{"formula": "MgMoO4·H2O", "sg": "P-1", "case": "Al on Mg's site", "xc": "r2SCAN with HSE06 band edges", "remark": "further charges may be stable", "emission width at 300 K (hole capture at charge 0) [eV]": 0.55}
{"formula": "monoclinic Mg₂Si₂As₃P", "sg": "C2", "case": "As monovacancy, crystallographic site 2a located at 0, 0.7, 0", "xc": "r2SCAN with HSE06 band edges", "emission width at 300 K (hole capture at charge -1) [eV]": 0.30}
{"formula": "monoclinic Ca₃Al₂As₄", "sg": "C2/c", "case": "As monovacancy, on the 8f position with (x, y, z) = (0.15, 0.09, 0.94)", "xc": "r2SCAN with HSE06 band edges", "remark": "further charges may be stable", "emission width at 300 K (hole capture at charge 0) [eV]": 0.34}
{"formula": "rhombohedral InF₃", "sg": "R3̄c", "case": "Sm substituting for In", "xc": "r2SCAN with HSE06 band edges", "emission width at 300 K (electron capture at charge +1) [eV]": 0.85}